DFT-r2SCAN predicts that Ga4 Hf1 Sb4 Sc1 Zr2 (space group Imm2, no. 44) has a mean Zr–neighbor distance (9 nearest neighbors) of 2.959 angstrom.